Computed values

According to r2SCAN+rVV10, Ge₃PtY₂ in P6/mmm has a ρ of 8.00 g cm⁻³, an E_hull (compound itself excluded from the hull) of 11 meV/atom, a cohesive energy of 5.47 eV atom⁻¹ and a density of states at the Fermi level of 0.32 per eV per atom. According to HSE06, Ag₂CO₃ in C2/m has a calculated direct band gap of 2.63 eV.